* Al$_2$GeTe (space group I-42d): r²SCAN+rVV10 cell volume 424.0 Å³, number of atoms in the cell 16
* CsAgTe (space group Pnma): r2SCAN cell volume (Z = 4) 500.2 Å³
* ordered Hg$_{0.5}$Cd$_{0.5}$Te (space group Cm): r²SCAN+rVV10 cell volume (16 atoms) 554.6 Å³
* Pt$_4$PdZn$_5$ (space group P4/mmm): MACE-MPA-0 (machine-learned potential) cell volume (Z = 1) 145.6 Å³, volume per atom 14.56 Å³
* MnFe2Sn (space group P4/mmm): SevenNet-0 (machine-learned potential) (remark: doubtful: it relaxed to a cell whose proportions differ from the given one's by over 8%) cell volume (Z = 1) 55.01 Å³, volume per atom 13.75 Å³
* ordered Zr$_{0.75}$Ti$_{0.25}$S$_2$ (space group R-3m): PBEsol cell volume (hexagonal axes, 36 atoms) 781.3 Å³
* SrCa$_2$Br$_2$F$_4$ (space group I4/mmm): r2SCAN cell volume (18 atoms) 341.3 Å³
* Mn3Ni3AsP2 (space group P-6): PET-OMat-S (machine-learned potential) cell volume 107.1 Å³, number of atoms in the cell 9
* Ba$_2$NiPt$_2$ (space group P-3m1): rMS-RPBEl cell volume (Z = 1) 162.9 Å³, volume per atom 32.59 Å³
* TiWO$_5$ (space group P2$_1$2$_1$2$_1$): r²SCAN+rVV10 cell volume 312.8 Å³, number of formula units Z 4
* TaNb$_3$Au$_2$ (space group Imma): PET-MAD-S 1.6 (machine-learned potential) cell volume 428.3 Å³, number of formula units Z 4, volume per atom 17.85 Å³
* Fe5Sn (space group P-3m1): r2SCAN cell volume 78.84 Å³, number of formula units Z 1, volume per atom 13.14 Å³
* GeSiSb$_2$O (space group Cc): PBEsol cell volume (Z = 4) 474.6 Å³
* HfZr2TiSi8 (space group Cm): SevenNet-0 (machine-learned potential) cell volume 388.2 Å³, number of atoms in the cell 24
* Sr$_2$CoRh (space group P2/m): r2SCAN cell volume (Z = 2) 248.2 Å³
* Mo$_2$AsP (space group Pmn2$_1$): SevenNet-0 (machine-learned potential) cell volume 126.9 Å³, number of formula units Z 2
* TaSi (space group Pnma): r2SCAN cell volume (Z = 4) 121.3 Å³
* In2CS (space group I-42d): r2SCAN cell volume (Z = 4) 331.9 Å³
* Fe$_3$Al$_4$ (space group C2/m): PET-OMat-S (machine-learned potential) cell volume 565.5 Å³, number of atoms in the cell 42
* Ba2CaMoO6 (space group Fm-3m): HSE06 cell volume 587.2 Å³, number of atoms in the cell 40
* CaAl$_4$As$_4$Se (space group R3m): PBEsol cell volume (hexagonal axes, Z = 3) 738.6 Å³
* PdSn3 (space group Cmce): r2SCAN cell volume 734.7 Å³, number of atoms in the cell 32
* Ca$_2$TiO$_4$ (space group Pbam): vdW-DF3-opt1 cell volume 167.3 Å³, number of atoms in the cell 14
* ZrSe2 (space group Pa-3): PBE+D3(BJ) cell volume (12 atoms) 285.1 Å³
* Sc$_2$TeSe$_2$ (space group Immm): r²SCANh cell volume (10 atoms) 270.3 Å³, volume per atom 27.03 Å³
* Fe$_3$Co$_2$Ni (space group P4/mmm): EAM (force field) cell volume 68.55 Å³, number of formula units Z 1
* AlGaO3 (space group R-3): PBEsol cell volume (hexagonal axes) 274.2 Å³, number of atoms in the cell 30, volume per atom 9.139 Å³
* Ruddlesden-Popper Ba$_2$SnO$_4$ (space group I4/mmm): rigid-ion Morse (force field) cell volume 229.1 Å³, number of formula units Z 2
* CaLaIr$_2$P (space group C2): r2SCAN cell volume 416.2 Å³, number of atoms in the cell 20
* BaPb$_2$SrO$_4$ (space group P4/mmm): r2SCAN cell volume (8 atoms) 147.7 Å³, volume per atom 18.46 Å³
* CaBeSiO$_4$ (space group I-4): r2SCAN cell volume 160.6 Å³, number of atoms in the cell 14, volume per atom 11.47 Å³
* Co$_3$Ni$_2$Pt$_2$ (space group C2/m): r2SCAN cell volume (14 atoms) 170.5 Å³